DFT results

Formula  Space group  Method  Real permittivity ε′ at 633 nm  Imaginary part of the dielectric function at 633 nm
Ti3NS3  P21/m  r2SCAN  4.9  13
GaRh$_4$Ca$_2$As$_3$  P$\bar{4}$m2  r2SCAN  -5.4  14